formula  space group  method  result
AgCdO$_{2}$  C2/m  r²SCAN  Ag 4d electron count per atom (filled states) 9.4; centroid of the occupied Ag 4d PDOS (E$_{VBM}$ = 0) -3.88 eV; Cd 4d electron count per atom (filled states) 9.9; centroid of the occupied Cd 4d PDOS (E$_{VBM}$ = 0) -7.88 eV; O 2p electron count per atom (filled states) 5.1; centroid of the occupied O 2p PDOS (E$_{VBM}$ = 0) -3.54 eV
ScRhIrIn  F-43m  r²SCAN  In 5s electron count per atom (filled states) 1.1; indium 5s band centre (filled states only, Fermi level at zero) -6.92 eV; In 5p electron count per atom (filled states) 2.3; indium 5p band centre (filled states only, Fermi level at zero) -3.82 eV
Ba$_{2}$MnReO$_{6}$  Fm$\bar{3}$m  r²SCAN+U  O 2p electron count per atom (filled states) 5.0; oxygen 2p band centre (filled states only, Fermi level at zero) -4.57 eV
Ru2TiGa  P4/mmm  r²SCAN  Ru 4d electron count per atom (filled states) 7.4; ruthenium 4d band centre (filled states only, Fermi level at zero) -2.30 eV; Ti 3d electron count per atom (filled states) 2.7; titanium 3d band centre (filled states only, Fermi level at zero) -2.46 eV; Ga 4s electron count per atom (filled states) 1.0; gallium 4s band centre (filled states only, Fermi level at zero) -7.42 eV
AuBiAs  P3m1  r²SCAN  As 4s electron count per atom (filled states) 1.8; arsenic 4s band centre (filled states only, Fermi level at zero) -10.63 eV; As 4p electron count per atom (filled states) 3.6; arsenic 4p band centre (filled states only, Fermi level at zero) -3.02 eV
V9W4  R-3m  r²SCAN  V 3d electron count per atom (filled states) 4.0; vanadium 3d band centre (filled states only, Fermi level at zero) -1.73 eV; W 5d electron count per atom (filled states) 5.0; tungsten 5d band centre (filled states only, Fermi level at zero) -2.26 eV
PaCrAl  C2/m  r²SCAN  Pa 6d electron count per atom (filled states) 3.2; protactinium 6d band centre (filled states only, Fermi level at zero) -2.30 eV; Pa 5f electron count per atom (filled states) 1.7; protactinium 5f band centre (filled states only, Fermi level at zero) -1.05 eV; Cr 3d electron count per atom (filled states) 5.2; chromium 3d band centre (filled states only, Fermi level at zero) -1.58 eV
Ti4Mo3Zn  Pmmm  r²SCAN  Ti 3d electron count per atom (filled states) 2.9; titanium 3d band centre (filled states only, Fermi level at zero) -1.48 eV; Mo 4d electron count per atom (filled states) 5.5; molybdenum 4d band centre (filled states only, Fermi level at zero) -1.72 eV; Zn 3d electron count per atom (filled states) 9.9; zinc 3d band centre (filled states only, Fermi level at zero) -7.12 eV
Mn$_{3}$FeGe$_{2}$  Ibam  r²SCAN  Mn 3d electron count per atom (filled states) 5.7; manganese 3d band centre (filled states only, Fermi level at zero) -2.99 eV; Fe 3d electron count per atom (filled states) 6.8; iron 3d band centre (filled states only, Fermi level at zero) -2.83 eV; Ge 4s electron count per atom (filled states) 1.5; germanium 4s band centre (filled states only, Fermi level at zero) -9.58 eV
LaY$_{2}$In$_{2}$  P4/mbm  r²SCAN  La 5d electron count per atom (filled states) 2.2; lanthanum 5d band centre (filled states only, Fermi level at zero) -1.06 eV; La 4f electron count per atom (filled states) 0.1; lanthanum 4f band centre (filled states only, Fermi level at zero) -0.71 eV; Y 4d electron count per atom (filled states) 2.0; yttrium 4d band centre (filled states only, Fermi level at zero) -1.38 eV
Hf$_{2}$ON$_{2}$  P1  r²SCAN  Hf 5d electron count per atom (filled states) 1.9; centroid of the occupied Hf 5d PDOS (E$_{VBM}$ = 0) -3.43 eV; O 2p electron count per atom (filled states) 5.0; centroid of the occupied O 2p PDOS (E$_{VBM}$ = 0) -4.25 eV; N 2p electron count per atom (filled states) 4.2; centroid of the occupied N 2p PDOS (E$_{VBM}$ = 0) -2.27 eV
W$_{2}$MoTe$_{2}$Se$_{2}$S$_{2}$  P3m1  r²SCAN+rVV10  W 5d electron count per atom (filled states) 5.1; centroid of the occupied W 5d PDOS (E$_{VBM}$ = 0) -3.39 eV; Mo 4d electron count per atom (filled states) 5.2; centroid of the occupied Mo 4d PDOS (E$_{VBM}$ = 0) -3.38 eV; Te 5s electron count per atom (filled states) 1.8; centroid of the occupied Te 5s PDOS (E$_{VBM}$ = 0) -11.44 eV
Y2Pd5Ag  I4/mmm  r²SCAN  Y 4d electron count per atom (filled states) 2.0; yttrium 4d band centre (filled states only, Fermi level at zero) -2.97 eV; Pd 4d electron count per atom (filled states) 9.3; palladium 4d band centre (filled states only, Fermi level at zero) -2.89 eV; Ag 4d electron count per atom (filled states) 9.7; silver 4d band centre (filled states only, Fermi level at zero) -5.26 eV
NiAu2Zn4  I4/mmm  r²SCAN  Ni 3d electron count per atom (filled states) 9.1; nickel 3d band centre (filled states only, Fermi level at zero) -1.70 eV; Au 5d electron count per atom (filled states) 9.8; gold 5d band centre (filled states only, Fermi level at zero) -5.06 eV; Zn 3d electron count per atom (filled states) 10; zinc 3d band centre (filled states only, Fermi level at zero) -7.45 eV
Cu$_{3}$O$_{2}$(AsO$_{4}$)  Cmc2$_{1}$  r²SCAN  O 2p electron count per atom (filled states) 5.0; centroid of the occupied O 2p PDOS (E$_{VBM}$ = 0) -3.53 eV
La3Rh2Ge4  C2/m  r²SCAN  La 5d electron count per atom (filled states) 2.0; lanthanum 5d band centre (filled states only, Fermi level at zero) -2.34 eV; La 4f electron count per atom (filled states) 0.2; lanthanum 4f band centre (filled states only, Fermi level at zero) -1.55 eV; Rh 4d electron count per atom (filled states) 8.4; rhodium 4d band centre (filled states only, Fermi level at zero) -2.39 eV
TaNb$_{6}$Sb  Pm$\bar{3}$  r²SCAN  Sb 5p electron count per atom (filled states) 3.4; antimony 5p band centre (filled states only, Fermi level at zero) -4.31 eV
RbAg$_{3}$TeSe  C2/m  r²SCAN+rVV10  Rb 4p electron count per atom (filled states) 6.0; centroid of the occupied Rb 4p PDOS (E$_{VBM}$ = 0) -11.59 eV; Ag 4d electron count per atom (filled states) 9.9; centroid of the occupied Ag 4d PDOS (E$_{VBM}$ = 0) -4.29 eV; Te 5s electron count per atom (filled states) 1.8; centroid of the occupied Te 5s PDOS (E$_{VBM}$ = 0) -11.21 eV
RbHgSb  P6$_{3}$/mmc  r²SCAN+rVV10  Rb 4p electron count per atom (filled states) 6.0; rubidium 4p band centre (filled states only, Fermi level at zero) -11.87 eV; Hg 5d electron count per atom (filled states) 9.9; mercury 5d band centre (filled states only, Fermi level at zero) -7.48 eV; Sb 5s electron count per atom (filled states) 1.8; antimony 5s band centre (filled states only, Fermi level at zero) -8.96 eV
Ba$_{2}$PdCuBi$_{2}$  P$\bar{6}$m2  r²SCAN+rVV10  Bi 6s electron count per atom (filled states) 1.8; bismuth 6s band centre (filled states only, Fermi level at zero) -10.45 eV; Bi 6p electron count per atom (filled states) 4.4; bismuth 6p band centre (filled states only, Fermi level at zero) -1.92 eV
NdCoSi3  I4mm  r²SCAN  Nd 5d electron count per atom (filled states) 2.5; neodymium 5d band centre (filled states only, Fermi level at zero) -3.51 eV; Co 3d electron count per atom (filled states) 8.1; cobalt 3d band centre (filled states only, Fermi level at zero) -2.20 eV; Si 3p electron count per atom (filled states) 2.7; silicon 3p band centre (filled states only, Fermi level at zero) -4.00 eV
Ga$_{2}$ZrBr$_{4}$Cl$_{2}$  C2/m  r²SCAN+rVV10  Ga 4s electron count per atom (filled states) 1.9; centroid of the occupied Ga 4s PDOS (E$_{VBM}$ = 0) -2.65 eV; Ga 4p electron count per atom (filled states) 0.8; Zr 4d electron count per atom (filled states) 2.5; Br 4p electron count per atom (filled states) 5.3; centroid of the occupied Br 4p PDOS (E$_{VBM}$ = 0) -1.98 eV
Pd2PtBi4  C2/m  r²SCAN+rVV10  Pd 4d electron count per atom (filled states) 9.3; palladium 4d band centre (filled states only, Fermi level at zero) -3.31 eV; Pt 5d electron count per atom (filled states) 9.0; platinum 5d band centre (filled states only, Fermi level at zero) -3.61 eV; Bi 6s electron count per atom (filled states) 1.8; bismuth 6s band centre (filled states only, Fermi level at zero) -11.09 eV
C$_{10}$H$_{10}$Cl$_{2}$N$_{2}$  C2/c  r²SCAN+rVV10  C 2p electron count per atom (filled states) 2.7; centroid of the occupied C 2p PDOS (E$_{VBM}$ = 0) -5.23 eV; H 1s electron count per atom (filled states) 0.6; centroid of the occupied H 1s PDOS (E$_{VBM}$ = 0) -6.34 eV; N 2p electron count per atom (filled states) 3.2; centroid of the occupied N 2p PDOS (E$_{VBM}$ = 0) -6.78 eV